Simulation summary

O5SbTa [C2/c, No. 15] by r²SCAN+rVV10 → highest AO figure of merit for longitudinal acoustic waves 2.46 10⁻¹⁵ s³/kg, maximum n⁷p²/(ρv) for Brillouin scattering 110 10⁻⁹ m² s/kg, pressure coefficient of the mean refractive index -2.44 10⁻³ per GPa, max. stress optical coefficient (SOC) 5.82 per TPa
CsDyS2 [P63/mmc] by r²SCAN+rVV10 → highest AO figure of merit for longitudinal acoustic waves 9.74 10⁻¹⁵ s³/kg, maximum n⁷p²/(ρv) for Brillouin scattering 333 10⁻⁹ m² s/kg, pressure coefficient of the mean refractive index 14.02 10⁻³ per GPa, max. stress optical coefficient (SOC) 5.38 per TPa
O5TaV [P212121, No. 19] by r²SCAN+rVV10 → highest AO figure of merit for longitudinal acoustic waves 7.10 10⁻¹⁵ s³/kg, maximum n⁷p²/(ρv) for Brillouin scattering 285 10⁻⁹ m² s/kg, pressure coefficient of the mean refractive index 9.73 10⁻³ per GPa, max. stress optical coefficient (SOC) 13.26 per TPa